Computed values

PET-OMat-S (machine-learned potential) gives WRh3 (P63/mmc) a volume of the unit cell of 114.6 Å³, a number of formula units Z of 2 and a volume per atom of 14.32 Å³.
r2SCAN+rVV10 gives MoNiAu2 (P4mm) a cell volume (Z = 1) of 59.79 Å³.
r2SCAN+rVV10 gives Tl5SbS6 (C2/m) a unit cell volume (Z = 2) of 599.3 Å³ and a volume per atom of 24.97 Å³.
DFT-r2SCAN gives PbZrO3 (Amm2) a conventional cell volume of 146.9 Å³, a number of formula units Z of 2 and a volume per atom of 14.69 Å³.
PET-OMAD-S (machine-learned potential) predicts that CsKS (F-43m) has a conventional cell volume of 461.2 Å³ and a number of atoms in the cell of 12.
DFT-r2SCAN predicts that magnesium hexafluorozirconate (Cmcm) has a unit cell volume of 553.9 Å³, a number of formula units Z of 4 and a volume per atom of 17.31 Å³.
DFT-PBEsol predicts that NaLiHSiB3O8 (P21/c) has a cell volume (60 atoms) of 595.8 Å³.
r2SCAN+rVV10 predicts that BaCoN (P4/mmm) has a conventional cell volume of 58.62 Å³ and a number of atoms in the cell of 3.